Simulation summary

Formula; Symmetry; Theory; L*; CIE 1976 a* coordinate; b* value; CIE 1976 a,b chroma
B5Ir3W2; Imm2; r²SCAN; 77; 0.00; 1; 1
La8SiTe4S3; R-3m; r²SCAN+rVV10; 54; 1; -7; 7
SrLaRh; P3m1; r²SCAN+rVV10; 73; 0.00; 1; 1
AuCu3-type In3Y; Pm-3m; r²SCAN; 88; 0.00; 3; 3
CuGe2Sr2; C2/m; r²SCAN; 71; -3; 3; 4
Y3Mg3CuAuZn; P-6; r²SCAN; 85; -3; 9; 9
Ga4Ge2Sc3; P-62m; r²SCAN; 80; 0.00; 3; 3
Al3Ge2PdY3; P-62m; r²SCAN; 76; 5; -3; 6